First-principles data

DFT (r2SCAN) run on RbBaCrH6 in F-43m finished: cell volume V (36 atoms) = 547.2 Å³
SevenNet-l3i5 (machine-learned potential) run on Ni₇PtCu in Fmm2 finished: cell volume V = 412.6 Å³, number of formula units Z = 4, volume per atom = 11.46 Å³
DFT (r2SCAN) run on Zr₂InN in R3̄m finished: cell volume V (hexagonal axes) = 209.8 Å³, number of formula units Z = 3, volume per atom = 17.48 Å³
MACE-MPA-0 (machine-learned potential) run on cubic perovskite barium titanate finished: cell volume V (5 atoms) = 65.52 Å³